Computed values

Within HSE, TiMo2W3PtAl (P1, #1) is found to have a cell volume (8 atoms) of 122.8 Å³. Ir6ZnGa5 (Immm, #71) was studied in r²SCAN, where its unit cell volume equals 329.8 Å³ and its number of formula units Z equals 2. KLiSn2O2F6 (Pnma) was studied in HSE, where its conventional cell volume (48 atoms) equals 716.2 Å³. SrMg2AsSb (P3m1, #156) was studied in vdW-DF, where its unit cell volume equals 146.2 Å³ and its number of atoms in the cell equals 5.